Q: What does DFT-r2SCAN give for the O_{i} defect in Y4Si3 (I-43d, no. 220)?
A: The binding energy E_b of one inserted O atom is 3.83 eV, the ΔV on adding one O atom is 9.4 Å3 and the change in total magnetic moment of the cell on adding one O atom is 0.00 μ_B.